Calculated properties

- Ir₆Nd₈Gd in R3̄, #148: PBE+U conventional cell volume (hexagonal axes, 45 atoms) 1161 Å³
- MgHgZnCdS4 in Cm: MS-B86bl conventional cell volume (16 atoms) 380.9 Å³
- δ-Pd2Al3 in P-3m1: EAM (force field) conventional cell volume (Z = 1) 88.52 Å³
- Li2TaNbO6 in R3: SevenNet-0 (machine-learned potential) conventional cell volume (hexagonal axes) 329.7 Å³, number of formula units Z 3, volume per atom 10.99 Å³
- Ag6PAs in P4/mmm: DFT (PBEsol) conventional cell volume 132.5 Å³, number of formula units Z 1, volume per atom 16.56 Å³
- K₂B₄O₇ in P1̄, #2: r²SCAN+D4 conventional cell volume 612.0 Å³, number of atoms in the cell 52
- InGa6P3As4 in R3m: DFT (PBEsol) conventional cell volume (hexagonal axes) 937.0 Å³, number of formula units Z 3, volume per atom 22.31 Å³
- Ga₂Se₂Te in Immm, #71: HISS conventional cell volume (Z = 2) 247.6 Å³
- beta-SnSe in Cmcm, #63: vdW-DF-cx conventional cell volume 206.8 Å³, number of formula units Z 4
- AgGe₂BO₆ in C2/c, #15: r2SCAN meta-GGA conventional cell volume (Z = 4) 504.4 Å³, volume per atom 12.61 Å³
- Ga₃Ni₅Ge₂ in Cmcm, #63: r2SCAN meta-GGA conventional cell volume 511.2 Å³, number of formula units Z 4
- PtNiGeSi in Pm: DFT (PBE) conventional cell volume 116.7 Å³, number of atoms in the cell 8